{"formula": "Sc5Co2In4", "sg": "Pbam", "xc": "r²SCAN", "unit cell volume (22 atoms) [Å³]": 434.3, "volume per atom [Å³]": 19.74}
{"formula": "Li4Ag4SO3", "sg": "Imm2", "xc": "PBE", "volume of the unit cell [Å³]": 378.2, "number of atoms in the cell": 24}
{"formula": "Ta5NbW4", "sg": "P4/mmm", "xc": "r²SCAN", "volume of the unit cell [Å³]": 170.4, "number of atoms in the cell": 10}
{"formula": "Ti4C3N", "sg": "C2/m", "xc": "r²SCAN", "unit cell volume [Å³]": 159.4, "number of formula units Z": 2}
{"formula": "CrB-type NbB", "xc": "r²SCAN", "conventional cell volume (8 atoms) [Å³]": 91.36}
{"formula": "Sc5Si3", "sg": "P63/mcm", "xc": "vdW-DF3-opt2", "unit cell volume (Z = 2) [Å³]": 308.2}
{"formula": "Ca2SmIr", "sg": "Cmcm", "xc": "HSE03", "cell volume V [Å³]": 500.2, "number of formula units Z": 4}
{"formula": "In2SnO4", "sg": "P212121", "xc": "r2SCAN+rVV10", "unit cell volume [Å³]": 379.1, "number of formula units Z": 4}
{"formula": "Sc4Ag2HgAl", "sg": "R-3m", "xc": "r2SCAN+SOC", "unit cell volume (hexagonal axes) [Å³]": 484.9, "number of atoms in the cell": 24, "volume per atom [Å³]": 20.20}
{"formula": "BiCrO3", "sg": "R32", "xc": "MACE-MPA-0+D3(BJ) (machine-learned potential)", "cell volume (hexagonal axes) [Å³]": 395.0, "number of formula units Z": 6}
{"formula": "LiGeBiTe3", "sg": "P3m1", "xc": "PBEsol", "unit cell volume (6 atoms) [Å³]": 165.7, "volume per atom [Å³]": 27.61}
{"formula": "Na2Sc24Sb6N21", "sg": "P-31m", "xc": "r²SCAN", "volume of the conventional unit cell [Å³]": 750.5, "number of atoms in the cell": 53}
{"formula": "Sr5Pb4", "sg": "Pnma", "xc": "r²SCAN", "cell volume V (36 atoms) [Å³]": 1354, "volume per atom [Å³]": 37.62}
{"formula": "ordered Ti1.5Zr0.5NbN3", "sg": "P3m1", "xc": "r²SCAN", "unit-cell volume [Å³]": 124.3, "number of atoms in the cell": 12}
{"formula": "Fe6PbSi", "sg": "P4/mmm", "xc": "PET-OMat-S (machine-learned potential)", "unit-cell volume (8 atoms) [Å³]": 101.3}
{"formula": "NaGaSnP2", "sg": "R3m", "xc": "HSE06", "unit cell volume (hexagonal axes, Z = 3) [Å³]": 347.2}
{"formula": "Sr2SnSe5", "sg": "P21212", "xc": "LAK", "cell volume (64 atoms) [Å³]": 1850, "volume per atom [Å³]": 28.90}
{"formula": "NbGe5", "sg": "P-1", "xc": "r²SCAN", "cell volume V (72 atoms) [Å³]": 1408, "volume per atom [Å³]": 19.55}
{"formula": "Si3CO8", "sg": "C2", "xc": "PBEsol", "unit cell volume [Å³]": 282.0, "number of atoms in the cell": 24}
{"formula": "cubic perovskite SrNbO3", "xc": "MACE-MPA-0 (machine-learned potential)", "unit-cell volume [Å³]": 67.85, "number of formula units Z": 1}
{"formula": "cubic MoC", "xc": "PET-OMat-S (machine-learned potential)", "cell volume [Å³]": 83.30, "number of formula units Z": 4}
{"formula": "Pt3Cu", "sg": "Pmmm", "xc": "EAM (force field)", "unit-cell volume (4 atoms) [Å³]": 55.78}
{"formula": "NaCdBS3", "sg": "Cc", "xc": "r²SCAN", "unit cell volume (24 atoms) [Å³]": 498.5, "volume per atom [Å³]": 20.77}
{"formula": "TlZnF3", "sg": "Pm-3m", "xc": "PET-MAD-S 1.6 (machine-learned potential)", "conventional cell volume (Z = 1) [Å³]": 69.77}
{"formula": "B33 HfPt", "sg": "Cmcm", "xc": "PBEsol", "unit cell volume [Å³]": 146.1, "number of atoms in the cell": 8}
{"formula": "rhombohedral AgBiSe2", "xc": "r²SCAN", "unit cell volume (hexagonal axes, Z = 3) [Å³]": 298.2}
{"formula": "InCu3O2", "sg": "Pmma", "xc": "SevenNet-0 (machine-learned potential)", "cell volume (12 atoms) [Å³]": 178.7}
{"formula": "WMoO6", "sg": "P4cc", "xc": "PBEsol", "volume of the unit cell [Å³]": 215.5, "number of formula units Z": 2}
{"formula": "In4PAs2Sb", "sg": "P-4m2", "xc": "PET-OMAD-S (machine-learned potential)", "conventional cell volume [Å³]": 231.8, "number of formula units Z": 1, "volume per atom [Å³]": 28.98}
{"formula": "Li2TcI6", "sg": "C2/m", "xc": "r2SCAN+rVV10", "cell volume V (Z = 2) [Å³]": 595.1}
{"formula": "Hf2Co3Ge", "sg": "P63/mmc", "xc": "PBEsol", "conventional cell volume (Z = 2) [Å³]": 162.6}
{"formula": "Sr2PtNi3", "sg": "R-3m", "xc": "WC", "cell volume (hexagonal axes) [Å³]": 308.2, "number of atoms in the cell": 18}